DFT results

Ba₂AgInO₄ [P4/mmm]; r²SCAN; ΔHf -2.06 eV/atom
sodium lutetium sulfide [R3̄m], missing S atom (VS); r2SCAN with HSE06 band edges (remark: further charges may be stable); zero-phonon line (ZPL) for hole capture at q = +1 1.81 eV; average phonon energy ⟨ħω⟩ for hole trapping at a defect of charge +1 22 meV
C₇H₁₁N₃O₂S [P1̄]; r2SCAN+rVV10 shifted to the HSE06 gap; n at 589 nm along the indicatrix axis 21° from the crystallographic c axis 1.59; refractive index n at 36° from [010] (λ = 589 nm) 1.85; 589 nm refractive index along an indicatrix axis inclined at 47° to a 2.05
Zr₂Ni₆Si [C2/m]; r²SCAN; elastic constant C44 62.0 GPa; elastic constant C55 88.6 GPa; elastic constant C66 80.0 GPa; elastic constant C15 -12.9 GPa; elastic constant C25 29.1 GPa; elastic constant C35 -7.9 GPa
Ru₇IrO₁₆ [Immm]; r²SCAN; orientation-averaged linear expansion coefficient α(300 K) 4.3 ×10⁻⁶ K⁻¹; mean CLTE, 300 K to 1000 K 5.7 ×10⁻⁶ K⁻¹; αL (full QHA, 300 K) 4.3 ×10⁻⁶ K⁻¹; average Gruneisen parameter at room temperature 1.14; thermal pressure slope αV·KT at room temperature 3.3 MPa/K; relative volume increase due to zero-point motion 0.68 % of volume
MgCd₂ZnO₄ [Imma]; r²SCAN; static εr 18.0
Pt2Te3 [R-3m]; r²SCAN; (1/ρ)(dρ/dT) at room temperature 0.35 % per K; electrical resistivity at 77 K 5.2 μΩ-cm; electrical resistivity ρ at room temperature of a 8 nm wire oriented along the most favourable of the three axes 44 μΩ-cm; current-weighted average electron MFP ⟨ℓ⟩ at room temperature 12 nm; τ_Drude (300 K) 18 fs; electronic heat conductivity λe at room temperature by the Wiedemann–Franz–Lorenz law 27 W m-1 K-1
SrMnRhO₆ [P312], at 300 K; r²SCAN; lattice thermal conductivity along the a axis within a single 100 nm grain 6.1 W m-1 K-1; b-axis κph within one 100 nm crystallite 6.1 W m-1 K-1; lattice contribution to the thermal conductivity along c within one grain of size 100 nm 2.7 W m-1 K-1
HgCdNiF₆ [P3̄1c]; r2SCAN+U; Cd-site Vzz 3.53 ×10²¹ V/m²; EFG asymmetry parameter η at the Cd site 0.00; EFG asymmetry parameter η at the Ni site 0.00
orthorhombic WSnO₄, +1.5% shear strain between [001] and [100]; r²SCAN; orientationally averaged effective hole mass (harmonic average) 1.796 m_0; E(ε) − E(0) 0.308 meV per atom; σ_shear 0.480 GPa
Na4V2O7 [P212121]; HSE06; calculated E_gap 5.32 eV
Ti₁₀FeAs₅ [I422]; r²SCAN; distance between the nearest iron and arsenic atoms 2.52 Å; nearest-neighbour spacing d(Ti–Ti) 2.52 Å; distance between the nearest titanium and arsenic atoms 2.58 Å; distance between the nearest titanium and iron atoms 2.60 Å